Simulation summary

* Mg5AgGa2 (Pbam): r2SCAN energy above the convex hull 43 meV/atom, atomisation energy per atom 2.26 eV atom⁻¹, density of states at the Fermi energy 0.34 per eV per atom, bare Sommerfeld coefficient 6.40 mJ/(mol K²), density 3.96 g/cm^3
* AgZnInTe3 (Cm): self-consistent phonons (a learned potential corrected by r²SCAN+rVV10, on DFT's structure as the potential relaxed it when warm) vibrational entropy at 300 K by SCPH in a potential corrected to r2SCAN 272.4 J/(mol K), vibrational contribution to the free energy at 300 K by SCPH with an interatomic potential corrected to the r2SCAN level -61.2 meV/atom, SCPH atomic volume at 300 K using an r2SCAN-corrected potential 31.82 Å^3/atom, anharmonicity score σ^A at 300 K from SCPH using an r2SCAN+rVV10-corrected MLIP 0.283
* Na2MnNpTe4 (P2/m): r²SCAN+rVV10 energy above the convex hull 47 meV/atom, atomisation energy per atom 3.58 eV atom⁻¹, density of states at the Fermi energy 0.35 per eV per atom, bare Sommerfeld coefficient 6.72 mJ/(mol K²), density 5.88 g/cm^3, formation energy per atom including spin-orbit coupling -0.978 eV atom⁻¹
* Y4N2S3 (C2/m): r2SCAN vib. entropy (50 K) 14.4 J/(mol K), vib. entropy (100 K) 61.2 J/(mol K), vib. entropy (200 K) 155.7 J/(mol K), vib. entropy (298 K) 228.6 J/(mol K), vib. entropy (600 K) 372.6 J/(mol K), vib. entropy (1000 K) 485.1 J/(mol K)